At the HSE06 level, Cs₃SO₄H (No. 215) shows a cell volume (Z = 1) of 218.4 Å³ and a volume per atom of 24.26 Å³.
At the rev-vdW-DF2 level, Sr₃Bi₂Te₆ (No. 166) shows a volume of the conventional unit cell (hexagonal axes, 33 atoms) of 1188 Å³ and a volume per atom of 36.01 Å³.
According to GAM, B2 WMo (No. 221) has a cell volume of 31.63 Å³ and a number of formula units Z of 1.
At the PET-OMat-S (machine-learned potential) level, NbZr₃CN₃ (No. 25) shows a unit cell volume of 96.29 Å³, a number of atoms in the cell of 8 and a volume per atom of 12.04 Å³.
At the r2SCAN+rVV10 level, LiVO₂(OH)₂ (No. 4) shows a volume of the conventional unit cell of 164.0 Å³ and a number of formula units Z of 2.
At the PBE+D3(BJ) level, ZrTiCl8 (P2) shows a conventional cell volume of 259.3 Å³, a number of formula units Z of 1 and a volume per atom of 25.93 Å³.
At the MACE-MPA-0 (machine-learned potential) level, Ba₂SnPbO₆ (No. 123) shows a unit-cell volume (10 atoms) of 155.9 Å³ and a volume per atom of 15.59 Å³.
According to HSE06, Cu4Si (Cmmm) has a volume of the conventional unit cell (Z = 2) of 133.5 Å³.
At the MACE-MPA-0 (machine-learned potential) level, 2H-BaMnO₃ (No. 194) (remark: not the ground state) shows a cell volume (10 atoms) of 144.4 Å³.
At the GGA-PBEsol level, HfGe4SiN8 (R3m) shows a volume of the unit cell (hexagonal axes) of 430.7 Å³ and a number of formula units Z of 3.
At the PET-MAD-S 1.6 (machine-learned potential) level, ZnSnSb2 (I-42d) shows a conventional cell volume of 503.0 Å³ and a number of atoms in the cell of 16.
At the r2SCAN+D3(BJ) level, CaCu₂GaGe (No. 107) shows a cell volume (Z = 2) of 170.1 Å³.